First-principles data

crystal	space group	case	theory	average distance between Ga and its 12 nearest neighbours [Å]
Mg4La6GaSn	Cmmm	1 + 1 superlattice	DFT-PBEsol	3.479